First-principles data

Task: estimate the r2SCAN meta-GGA result for SbTeO (I4/mmm, no. 139).
Answer: volume of the unit cell 265.1 Å³, number of formula units Z 4 and volume per atom 22.09 Å³

Task: estimate the r2SCAN+rVV10 result for AuAlTe2 (Ibam, no. 72).
Answer: volume of the unit cell (Z = 4) 468.2 Å³

Q: What does BEEF-vdW give for Cu2Sn3 (P63/mmc)?
A: The volume of the unit cell is 221.4 Å³ and the number of atoms in the cell is 10.

Task: estimate the MACE-MPA-0 (machine-learned potential) result for PbFCl-type LaOI (P4/nmm, no. 129).
Answer: volume of the unit cell 167.1 Å³, number of atoms in the cell 6 and volume per atom 27.85 Å³

Q: What does DFT (PBE) give for HfGe (P63/mmc, no. 194)?
A: The volume of the unit cell (Z = 2) is 84.33 Å³.

Q: What does r2SCAN meta-GGA give for Ca2PdAu (Fm-3m, no. 225)?
A: The volume of the unit cell is 362.4 Å³ and the number of formula units Z is 4.

Q: What does r2SCAN meta-GGA give for Sr3Ta2O8 (R-3m)?
A: The volume of the unit cell (hexagonal axes) is 613.5 Å³ and the number of atoms in the cell is 39.

Task: estimate the DFT (PBEsol) result for AgAsSe2 (R-3m, no. 166).
Answer: volume of the unit cell (hexagonal axes) 246.7 Å³, number of formula units Z 3 and volume per atom 20.56 Å³

Task: estimate the r2SCAN meta-GGA result for RbCo(CN)2 (Amm2, no. 38).
Answer: volume of the unit cell (12 atoms) 200.0 Å³ and volume per atom 16.67 Å³

Task: estimate the PET-OMAD-S (machine-learned potential) result for Ti6BSi2 (P-62m, no. 189).
Answer: volume of the unit cell 128.5 Å³ and number of atoms in the cell 9

Q: What does r2SCAN+rVV10 give for CoGaSb2 (P212121)?
A: The volume of the unit cell (16 atoms) is 344.5 Å³ and the volume per atom is 21.53 Å³.

Task: estimate the r2SCAN meta-GGA result for pyrite-type PdSb2.
Answer: volume of the unit cell (12 atoms) 277.8 Å³ and volume per atom 23.15 Å³

Q: What does PET-MAD-S 1.6 (machine-learned potential) give for In3GaP3As (Pm)?
A: The volume of the unit cell is 199.8 Å³ and the number of formula units Z is 1.

Q: What does PET-MAD-S 1.6 (machine-learned potential) give for Pb4SnSe5 (C2/m)?
A: The volume of the unit cell (20 atoms) is 583.8 Å³.

Task: estimate the HSE06 hybrid DFT result for ErFeO3 (Pnma).
Answer: volume of the unit cell 220.2 Å³ and number of atoms in the cell 20

Q: What does r2SCAN+rVV10 give for Ce2ZrO6 (P-3m1, no. 164)?
A: The volume of the unit cell is 112.4 Å³ and the number of formula units Z is 1.

Task: estimate the HSE06 hybrid DFT result for RhPt5Al4 (P4/mmm, no. 123).
Answer: volume of the unit cell 143.0 Å³, number of atoms in the cell 10 and volume per atom 14.30 Å³

Q: What does PBE0 give for Li5SbO5 (C2/m, no. 12)?
A: The volume of the unit cell (Z = 2) is 211.9 Å³ and the volume per atom is 9.630 Å³.

Q: What does r2SCAN meta-GGA give for In2AlPAs2 (P3m1, no. 156)?
A: The volume of the unit cell is 307.4 Å³, the number of formula units Z is 2 and the volume per atom is 25.61 Å³.

Task: estimate the PBEsol+D3(BJ) result for Al3InTe4 (Pm-3m, no. 221).
Answer: volume of the unit cell 196.4 Å³ and number of formula units Z 1

Q: What does AM05 give for TiTaW6 (Amm2, no. 38)?
A: The volume of the unit cell is 251.8 Å³, the number of atoms in the cell is 16 and the volume per atom is 15.74 Å³.

Q: What does HSE06 hybrid DFT give for CsRbTeCl4Br2 (I-4m2, no. 119)?
A: The volume of the unit cell is 630.4 Å³ and the number of atoms in the cell is 18.

Task: estimate the MACE-MPA-0+D3(BJ) (machine-learned potential) result for In2Ga4Te3S3 (Cm, no. 8).
Answer: volume of the unit cell 633.3 Å³ and number of atoms in the cell 24

Task: estimate the DFT (PBE) result for HfCrO5 (Pm, no. 6) (remark: doubtful).
Answer: volume of the unit cell (Z = 1) 88.33 Å³ and volume per atom 12.62 Å³